Simulation summary

Sc₃BO₆ in Cmc2₁, at a temperature of 600 K
functional: DFT-r2SCAN
upper cut-off frequency enclosing 50% of the integrated spectral thermal conductivity κ(ω): 95 cm-1
upper cut-off frequency enclosing 90% of the integrated spectral thermal conductivity κ(ω): 399 cm-1

Sr₂Si₂Se₅ in P2₁/c, substitutional Br on the Se site, lattice site 4e (0.33, 0.51, 0.29), growth environment where the defect forms most readily
functional: r2SCAN+rVV10 with HSE06 band edges
formation energy at the VBM for charge state +1: -0.97 eV
formation energy at the VBM for charge state -1: 3.90 eV

molybdenum triboride in R3̄m, biaxially strained by +2.4% in the (0001) plane
functional: WC
N(E) within ~0.2 eV of E_F: 0.121 states/eV per atom

Mg(ClO₃)₂·2H₂O in P2₁/c
functional: r2SCAN+rVV10
H 1s orbital occupancy per atom: 0.3
centroid of the occupied H 1s PDOS (E_VBM = 0): -6.88 eV
Cl 3p orbital occupancy per atom: 2.4
centroid of the occupied Cl 3p PDOS (E_VBM = 0): -6.82 eV
O 2p orbital occupancy per atom: 4.9
centroid of the occupied O 2p PDOS (E_VBM = 0): -3.17 eV

Mg9Nb7O24 in R3, double counting: fixed, bands: r2scan, kelvin: 600
functional: r2SCAN+DMFT at 600 K with a fixed double counting, paramagnetic
DMFT-calculated electronic gap of the paramagnet: 0.0 eV
largest long-time local moment (z component, paramagnetic DMFT): 0.55 Bohr magnetons
max. local √⟨m_z²⟩ (DMFT): 1.50 Bohr magnetons

Tl2NpO2Cl4 in C2/m
functional: r2SCAN+U
volume per atom: 25.7 Å³/atom

Rb₂Na₂BaSb₂ in R3̄m
functional: r2SCAN+rVV10
E above hull: 24 meV/atom
cohesive energy of the solid: 2.43 eV per atom
D_calc: 3.83 g/cc
spin-orbit-corrected formation energy per atom: -0.751 eV per atom

Gd₂Cu(SeO₃)₄ in P2₁/c
functional: DFT-r2SCAN
formation energy: -1.69 eV per atom

β-gallium(III) oxide in C2/m, Fe-S pair (Fe_Ga–S_O)
functional: DFT-HSE06
remark: Fe_Ga–S_O(+5) may not be converged; the host may rearrange around Fe_Ga–S_O(+5); S_O(+4) may not be converged; the host may rearrange around S_O(+4)
pairing energy (isolated defects minus complex) for Fe_Ga[1+] + S_O[4+] ⇌ (Fe_Ga-S_O)[5+]: 0.25 eV

hexagonal WS₂ (0001) on a rhombohedral KDyS₂ (0001) substrate
functional: r2SCAN+rVV10 with HSE06 band edges
remark: 4f levels left out
valence band offset ΔE_v (positive if lower in KDyS₂): -0.62 eV
conduction band offset ΔE_c (positive if lower in KDyS₂): -2.28 eV

Pb (111) deposited on MgWO₄ (010) (wolframite structure)
functional: r2SCAN+rVV10
remark: this method failed a lab check: a work of adhesion's change between two substrates
W_sep: 0.37 J/m²
effective work of adhesion min(W_sep, 2γ_metal): 0.37 J/m²
contact angle (CA): 101 deg

Zn2NiIrO6 in P21/c
functional: r2SCAN+U
C44: 65.4 GPa
C55: 80.9 GPa
C66: 73.2 GPa
C15: -4.2 GPa
C25: -1.6 GPa
C35: -4.7 GPa